formula & space group & case & functional & remark & result \\
\hline
Bi2 O1 Sr4 & I4mm & - & r2SCAN and r2SCAN+rVV10 & signs depend on the cell's orientation & r13^el 0.51 pm/V; r51^el 0.56 pm/V; r33^el -0.41 pm/V \\
zinc-blende SiGe & F-43m & +0.5% biaxial strain in the (111) plane & PBEsol on HSE06 bands+SOC & - & electron mobility averaged over all directions at 300 K 894.1 cm2/V·s; μn (∥ strain plane, avg., 300 K) 927.8 cm2/V·s; electron mobility perpendicular to the strained plane at 300 K 826.8 cm2/V·s; hole mobility μh at 300 K (averaged over directions) 1975 cm2/V·s; average μh in the strain plane at 300 K 1117 cm2/V·s; mobility of holes along the normal to the strained plane at T = 300 K 3690 cm2/V·s \\